With rVV10, we obtain for C8H16N2O8S2 [P-1] (at 6 GPa) (remark: doubtful: the cell isn't fully relaxed; without LO-TO splitting) a highest-frequency Γ mode without LO–TO splitting of 3276 cm-1.
Calculations on KSrInAs2 [C2/m] with r²SCAN+rVV10 yield a density of states effective mass for electrons of 0.14 m₀, an effective conduction band density of states (300 K) of 1.3e+18 cm⁻³, an energy separation between the two lowest conduction bands of 0.47 eV, a hole effective mass of 0.58 m₀, a hole DOS effective mass of 2.2 m₀ and an effective density of states for holes at T = 300 K of 8e+19 cm⁻³.